Q: What does vdW-DF3-opt1 give for BeZnSi2P4 [Aem2, No. 39] (remark: doubtful: it includes the strain energy of another functional's geometry)?
A: The energy relative to the I-4 ordering is 38.30 meV per atom.